Task: estimate the LDA result for the barium titanium tin oxide Ba2TiSnO6 (Fm-3m) (remark: doubtful: the cell and its end members may not have kept one structure).
Answer: mixing enthalpy with respect to Pm-3m BaSnO3 and Pm-3m BaTiO3 -9.697 meV/atom